DFT results

Calculations on valence-band holes in PtGeO4 [C2/m, no. 12] with r2SCAN + SOC yield a Seebeck coefficient S at T = 300 K and doping concentration 1e+18 cm⁻³ of 721 μV/K, a Seebeck coefficient S at T = 300 K and doping concentration 1e+19 cm⁻³ of 523 μV/K, a Seebeck coefficient S at T = 300 K and doping concentration 1e+20 cm⁻³ of 326 μV/K and a Seebeck coefficient S at T = 300 K and doping concentration 1e+21 cm⁻³ of 148 μV/K.
With r2SCAN + SOC, we obtain for conduction electrons in K2S5 [P2_12_12_1, no. 19] a Seebeck coefficient S at T = 300 K and doping concentration 1e+18 cm⁻³ of -594 μV/K, a Seebeck coefficient S at T = 300 K and doping concentration 1e+19 cm⁻³ of -397 μV/K, a Seebeck coefficient S at T = 300 K and doping concentration 1e+20 cm⁻³ of -212 μV/K and a Seebeck coefficient S at T = 300 K and doping concentration 1e+21 cm⁻³ of -58 μV/K.
Calculations on conduction electrons in Zn2TeS [Cm, no. 8] with HSE06 + SOC yield a Seebeck coefficient S at T = 300 K and doping concentration 1e+18 cm⁻³ of -264 μV/K, a Seebeck coefficient S at T = 300 K and doping concentration 1e+19 cm⁻³ of -101 μV/K and a Seebeck coefficient S at T = 300 K and doping concentration 1e+20 cm⁻³ of -28 μV/K.
With r2SCAN + SOC, we obtain for holes in Cs2SiP2 [Ibam] a Seebeck coefficient S at T = 300 K and doping concentration 1e+18 cm⁻³ of 495 μV/K, a Seebeck coefficient S at T = 300 K and doping concentration 1e+19 cm⁻³ of 300 μV/K, a Seebeck coefficient S at T = 300 K and doping concentration 1e+20 cm⁻³ of 130 μV/K and a Seebeck coefficient S at T = 300 K and doping concentration 1e+21 cm⁻³ of 46 μV/K.